GeTcO₄ (I4₁md), transition: Néel by HSE06 fit to orders, Monte Carlo -> T_N from exchange constants fitted to HSE06 energies of spin configurations 185 K